r²SCAN+rVV10 run on tetragonal BaCu2Sb2 in P4/nmm finished: average surface energy γ_avg of the Wulff particle = 0.764 J m⁻², flatness of the minimum-surface-energy crystal shape = 1, crystal elongation from the Wulff construction = 1.05, sphericity of the equilibrium crystal shape = 0.95, formation energy ΔE_f for a 5 nm crystallite = -0.417 eV atom⁻¹
r²SCAN run on Sr2PtAu3Al4 in P-4m2 finished: bulk modulus B_0 = 86 GPa
SCAN+rVV10 run on orthorhombic sodium iodate (NaIO3) in Pnma, (100) slab, 9.6 Å thin film (remark: doubtful: it includes the strain energy of another functional's geometry) finished: γ_surf = 0.46 J m⁻²
r²SCAN run on orthorhombic Sc3Rh4Si4 in Immm finished: mean atoms-in-molecules (AIM) charge on Sc = 1.61 e, mean atoms-in-molecules (AIM) charge on Rh = -1.10 e, mean atoms-in-molecules (AIM) charge on Si = -0.11 e
r²SCAN run on tetragonal ZrPdPtAu in I-4m2 finished: reflection dip wavelength λ_dip = 540 nm, reflectivity at the bottom of the spectral dip = 50 %
r²SCAN run on orthorhombic ScHf3 in Pmm2 finished: ε′(633 nm) = 6.1, Im(ε) at 633 nm = 20
GGA-PBEsol run on (100) tetragonal CaAl2Se4 surface in I422, 14.9 Å thin film finished: calculated lowest direct bandgap = 2.789 eV
r²SCAN+rVV10 run on hexagonal bismuth tellurochloride (BiTeCl) in P6_3mc finished: monolayer strain on release from the crystal = 0.0 %, center-to-center distance between adjacent layers in the bulk = 6.31 Å, distance of closest approach between atoms of different layers = 3.80 Å
GGA-PBEsol run on chalcopyrite copper indium diselenide finished: ΔH_f = -0.41 eV atom⁻¹; vs experiment: formation enthalpy -200 kJ/mol
PET-MAD-S 1.6+D3(BJ) (machine-learned potential) run on rhombohedral InGaP2 in R3m, R3m atomic arrangement with 25% mixed pairs finished: mean atomic volume = 22.6 Å³ per atom
HISS run on VRh in Cmmm, +4.5% biaxial strain in the (100) plane, other dimensions held finished: lowest zone-center optical phonon frequency (negative if imaginary) = 127.0 cm⁻¹
DFT-LDA run on rhombohedral RbBrCl2 in R-3m finished: stiffness matrix element C13 = 8.04 GPa, stiffness matrix element C33 = 54.85 GPa, stiffness matrix element C44 = 7.56 GPa, Poisson's ratio (Voigt–Reuss–Hill average) = 0.318, longitudinal acoustic velocity (polycrystalline average) = 3.049 km s⁻¹, speed of sound (shear waves, polycrystal) = 1.575 km s⁻¹